Calculated properties

| Formula | Symmetry | Theory | Result |
|---|---|---|---|
| Sr3MnAs3 | Pnma | r2SCAN+rVV10 | states at the Fermi level per eV per atom of its element (Sr 4d) 0.11; states at the Fermi level per eV per atom of its element (Mn 3d) 0.23; states at the Fermi level per eV per atom of its element (As 4s) 0.006; states at the Fermi level per eV per atom of its element (As 4p) 0.43 |
| Mg5Au2Ga5 | C2/m | r2SCAN | states at the Fermi level per eV per atom of its element (Au 5d) 0.076; states at the Fermi level per eV per atom of its element (Ga 4s) 0.066; states at the Fermi level per eV per atom of its element (Ga 4p) 0.44 |
| La8As3TeSe4 | R-3m | r2SCAN+rVV10 | states at the Fermi level per eV per atom of its element (Se 4p) 0.049 |
| YTa2B6 | P6/mmm | r2SCAN | states at the Fermi level per eV per atom of its element (Y 4d) 0.21; states at the Fermi level per eV per atom of its element (Ta 5d) 0.57; states at the Fermi level per eV per atom of its element (B 2p) 0.078 |